- tetragonal AlP3Sb2 (I-4m2): PET-OMat-S (machine-learned potential) formation energy 0.12 eV atom⁻¹
- ScCuZnP2 (P3m1): r2SCAN formation energy -0.82 eV atom⁻¹
- La2Y4Se11 (Pm): r2SCAN formation energy -1.96 eV atom⁻¹
- cubic AlMoNbTi (F-43m): SevenNet-0 (machine-learned potential) formation energy -0.31 eV atom⁻¹